Calculated properties

Task: estimate the r²SCAN result for Ru4Th3Ac [Pm].
Answer: ρ 11.92 g/cm^3, energy above the lowest-energy combination of other phases 92 meV/atom, atomisation energy per atom 6.17 eV/atom and electronic DOS g(E_F) 0.60 per eV per atom

Q: What does r²SCAN give for VInMgS4 [Imma]?
A: The energy above the convex hull is 50 meV/atom, the atomisation energy per atom is 4.10 eV/atom and the ρ is 3.61 g/cm^3.

Q: What does GGA-PBEsol give for GeScBiS2Te2 [Imm2] (3 + 3 superlattice)?
A: The average DOS within approximately ±0.4 eV of the Fermi level is 0.135 states/eV per atom.

Task: estimate the r²SCAN result for Zn4Ni5Ta [P4/mmm].
Answer: average Bader volume of Ta 14.0 Å^3, average Bader volume of Ni 12.4 Å^3 and average Bader volume of Zn 11.2 Å^3

Q: What does r²SCAN give for scandium monoxide [R-3m]?
A: The imaginary part of the interband dielectric function at 3 eV is 2.6 and the imaginary part of the interband dielectric function at 5 eV is 2.0.

Task: estimate the r²SCAN+rVV10 result for GaTa2C MAX phase [P6_3/mmc] (-2.4% biaxial strain in the (0001) plane).
Answer: volume 13.7 Å3/atom

Q: What does HSE give for RhNbO4 [Cmmm]?
A: The calculated min. direct gap is 0.77 eV, the calculated band gap in the presence of spin-orbit coupling is 0.82 eV and the calculated lowest direct bandgap including spin-orbit interaction is 0.82 eV.

Q: What does r²SCAN give for the (10-11) facet of calcite-type gallium borate [R-3c] (terminated by half a layer of Ga, with O beneath)?
A: The vertical relaxation of surface gallium (negative towards the centre of the slab) is -0.23 Å.